DFT results

formula; space group; system; theory; result
MgAs2; I4_122, #98; temperature: 300; r2SCAN; "phonon thermal conductivity κph in the direction where it is highest, from the Boltzmann equation with r2SCAN at 300 K 9.40 W m-1 K-1; isotope-pure κph at T = 300 K, averaged over directions (BTE, r2SCAN) 7.41 W m-1 K-1; τ_4ph⁻¹/τ_tot⁻¹ for heat-carrying modes (r2SCAN-BTE, T = 300 K) 8.0 %; phonon mean-free-path at a normalised accumulated thermal conductivity of 0.5 at 300 K (Peierls–Boltzmann equation, r²SCAN) 69.8 nm; κ_lat along the a axis at 300 K from the phonon Boltzmann equation in r2SCAN 6.31 W m-1 K-1; b-axis lattice thermal conductivity at 300 K from the Boltzmann transport equation with r2SCAN 6.31 W m-1 K-1"
LiBe2AlS4; I-4, #82; temperature: 300; r2SCAN; "phonon thermal conductivity κph in the direction where it is highest, from the Boltzmann equation with r2SCAN at 300 K 39.32 W m-1 K-1; isotope-pure κph at T = 300 K, averaged over directions (BTE, r2SCAN) 38.79 W m-1 K-1; τ_4ph⁻¹/τ_tot⁻¹ for heat-carrying modes (r2SCAN-BTE, T = 300 K) 5.5 %; phonon mean-free-path at a normalised accumulated thermal conductivity of 0.5 at 300 K (Peierls–Boltzmann equation, r²SCAN) 143.3 nm; κ_lat along the a axis at 300 K from the phonon Boltzmann equation in r2SCAN 39.32 W m-1 K-1; b-axis lattice thermal conductivity at 300 K from the Boltzmann transport equation with r2SCAN 39.32 W m-1 K-1"
LiZr2N3; Cmcm; -; r2SCAN; phonon thermal conductivity κph in the direction where it is highest, from the Boltzmann equation with r2SCAN at 300 K 21.26 W m-1 K-1
wurtzite BeTe; -; temperature: 300; r2SCAN; "phonon thermal conductivity κph in the direction where it is highest, from the Boltzmann equation with r2SCAN at 300 K 61.34 W m-1 K-1; isotope-pure κph at T = 300 K, averaged over directions (BTE, r2SCAN) 118.58 W m-1 K-1; τ_4ph⁻¹/τ_tot⁻¹ for heat-carrying modes (r2SCAN-BTE, T = 300 K) 10.4 %; phonon mean-free-path at a normalised accumulated thermal conductivity of 0.5 at 300 K (Peierls–Boltzmann equation, r²SCAN) 138.3 nm; κ_lat along the a axis at 300 K from the phonon Boltzmann equation in r2SCAN 61.34 W m-1 K-1; b-axis lattice thermal conductivity at 300 K from the Boltzmann transport equation with r2SCAN 61.34 W m-1 K-1"